First-principles data

Within r2SCAN + SOC, IrRh5Cr2 (Amm2) is found to have an Ir orbital moment for magnetization along the b axis of -0.001 μB.
ordered MgSn0.5Si0.5N2 (I-42m) (absolute temperature 600 K) was studied in r²SCAN, where its frequency at 50% cumulative lattice thermal conductivity equals 91 cm^-1 and its frequency at 90% cumulative lattice thermal conductivity equals 291 cm^-1.
Within r²SCAN, PdNiCo (C2/m) (remark: metallic, and in good metals electrons carry most of the heat) is found to have a B/G ratio of 2.53, a longitudinal sound velocity of 5.50 km s⁻¹, a transverse sound velocity of 2.80 km s⁻¹, a mean sound speed of 3.14 km s⁻¹, a Debye temperature θD of 406 K and a lower limit of lattice thermal conductivity of 1.2 W m⁻¹ K⁻¹.
Within r²SCAN, the (001) facet of SrTiP2O8 (C2/m) (top layer half a layer of Sr, then O) is found to have a specific surface energy of 0.8 J/m2.
BiNa4H (C2/m) was studied in HSE06, where its computed min. direct gap equals 1.42 eV, its computed energy gap including spin-orbit interaction equals 0.89 eV and its computed direct gap Eg,dir with spin-orbit coupling included equals 1.06 eV.
CsNi2P2 (C2/m) was studied in r²SCAN, where its average volume per atom equals 21 Å³/atom.
Ti3Zn2O8 (C2/m) was studied in r²SCAN, where its Fröhlich α (electrons) equals 3.24, its electron polaron binding energy Ep equals 236 meV, its electron polaron effective mass equals 3.3 m_0, its hole polaron coupling constant (Froehlich alpha) equals 3.50, its hole-polaron binding energy Eb equals 262 meV and its polaron-renormalized hole effective mass equals 4.7 m_0.
ordered Sc2Zn0.5Cd0.5Ga (P4/mmm) was studied in LDA, where its DOS near EF (about ±0.2 eV) equals 0.737 states/eV per atom.
Within r2SCAN+U and HSE06, SrNiF4 (P21/c) is found to have an electronic contribution to the dielectric constant of 2.26, an ε_ionic of 5.99, an index of refraction of 1.50, a refractive index anisotropy (Δn) of 0.029, a below-gap reflectance of 0.040 and an electronic dipole polarizability of 5.76 Å³ per formula unit.
Within r²SCAN, Zn5Cu3La2 (Ibam) is found to have a bulk resistivity times mean free path along the axis where the product is largest of 31.5 ×10⁻¹⁶ Ω m².
Within r2SCAN and r2SCAN+rVV10, K4(CO3)2·3H2O (C2/c) is found to have a static dielectric constant ε0 of 6.
ZnRhNi2 (I4/mmm) was studied in r²SCAN, where its principal EFG component Vzz at the Ni site equals -1.24 ×10²¹ V/m², its Ni-site field-gradient asymmetry parameter equals 0.00, its Ni quadrupolar coupling constant CQ (absolute value) equals 4.86 MHz, its highest zero-field quadrupole resonance frequency of the Ni nuclei equals 2.43 MHz, its principal EFG component Vzz at the Rh site equals -2.23 ×10²¹ V/m² and its Rh-site field-gradient asymmetry parameter equals 0.00.
rutile tin dioxide (ε_biax = +1% in the (100) plane) was studied in PBEsol, where its lowest ω_opt(Γ) (< 0 if imaginary) equals 107.7 cm^-1.
Electrons in Ca2ZnMoO6 (P21/c) was studied in HSE06 + SOC, where its S at carrier concentration 1e+18 cm⁻³ and T = 300 K equals -642 μV/K, its S at carrier concentration 1e+19 cm⁻³ and T = 300 K equals -445 μV/K, its S at carrier concentration 1e+20 cm⁻³ and T = 300 K equals -256 μV/K and its S at carrier concentration 1e+21 cm⁻³ and T = 300 K equals -113 μV/K.
In3BiSe (P21/m) was studied in HSE06, where its computed energy gap including spin-orbit interaction equals 0.00 eV.
Within r²SCAN, TiVMoIr (F-43m) is found to have a B0 of 248 GPa.
SnBa5Te6 (C2/m) was studied in r2SCAN+rVV10, where its electron density-of-states effective mass equals 0.99 m_0, its Nc at 300 K equals 2.5e+19 per cm³, its energy distance from the lowest conduction band to the next equals 0.39 eV, its effective hole mass equals 3.5 m_0, its hole DOS effective mass equals 6.9 m_0 and its NV (300 K) equals 4.6e+20 per cm³.
Sr2YCu3O6 (P4/mmm) was studied in r2SCAN+U, where its E_hull equals 33 meV/atom and its volumetric mass density equals 5.52 g/cm³.
NpLiRbSe3 (Cmcm) was studied in r2SCAN+rVV10, where its electron density-of-states effective mass equals 5.3 m_0, its Nc at 300 K equals 3.1e+20 per cm³, its spacing of the two lowest conduction bands in the spin channel of the CBM equals 0.04 eV, its effective hole mass equals 2.5 m_0, its hole DOS effective mass equals 3.1 m_0 and its NV (300 K) equals 1.4e+20 per cm³.
CdI2-type silicon disulfide (pressure: 2 GPa) was studied in HSE06+D3, where its volume change equals -6.232 %.
Within r²SCAN, SrIr2Sb2 (P4/nmm) is found to have a density of states at the Fermi level with spin-orbit coupling of 0.45 per eV per atom.
Within HISS, the (11-20) facet of Au2Nb (P6/mmm) (t_film = 11.6 Å) is found to have an E_vac − EF of 5.1 eV.
Within r2SCAN+rVV10, ordered Rb0.5Na0.5InF3 (Pc) is found to have a computed band-gap energy of 3.9 eV.
N on the O site in PdSeO3 (palladium selenite) (P21/m) (2e (0.29, 0.25, 0.94), μi from equilibrium with the host's decomposition phases) was studied in r2SCAN+rVV10 with HSE06 band edges, where its formation energy in the +1 charge state with the Fermi level at the valence band maximum equals 2.58 eV, its formation energy in the 0 charge state with the Fermi level at the valence band maximum equals 2.87 eV and its formation energy in the -1 charge state with the Fermi level at the valence band maximum equals 4.34 eV.
Within PET-OMat-S (machine-learned potential), Ge on the Pt site in L12 Pt3Fe (1-in-24 replacement) (remark: not the ground state) is found to have a substitution energy E_sub of -0.1 eV.
Within r²SCAN, V4CoRu5 (P4/mmm) is found to have a C_abs/V of a small sphere in water (400–700 nm) of 6.7 μm²/μm³ and a C_abs/V of a small sphere in water (700–1350 nm) of 3.7 μm²/μm³.
Ba3PtO4 (I4/mmm) (+0.5% biaxial strain in the (001) plane) was studied in LDA, where its lowest ω_opt(Γ) (< 0 if imaginary) equals 30.62 cm^-1.
Fe2BaAsN2 (P21/m) was studied in r²SCAN, where its principal EFG component Vzz at the Ba site equals -5.48 ×10²¹ V/m², its Ba-site field-gradient asymmetry parameter equals 0.73, its Ba quadrupolar coupling constant CQ (absolute value) equals 31.3 MHz, its highest zero-field quadrupole resonance frequency of the Ba nuclei equals 17.0 MHz, its principal EFG component Vzz at the Fe site equals -4.99 ×10²¹ V/m² and its Fe-site field-gradient asymmetry parameter equals 0.12.
RbVS2O8 (R-3) (absolute temperature 300 K) was studied in r2SCAN+U, where its heat-carrier mean free path (median) equals 5.3 nm, its median heat-carrier speed equals 2.5 km s⁻¹ and its median relaxation time of heat-carrying phonons equals 2.5 ps.
SnCa2Te3 (P-3m1) was studied in HSE06, where its average volume per atom equals 33 Å³/atom.
Within r2SCAN + SOC, MnW2VB4 (Pmm2) is found to have an orbital moment of V for a-axis magnetisation of 0.001 μB, an orbital moment of Mn for a-axis magnetisation of 0.049 μB and a Mn orbital moment for magnetization along the b axis of 0.056 μB.
A neutral Ir vacancy in IrFeCaSi2 (I-4m2) (Ir-rich conditions) was studied in r²SCAN, where its defect formation energy without geometry optimisation equals 3.11 eV and its change in net magnetic moment equals 0.6 μB.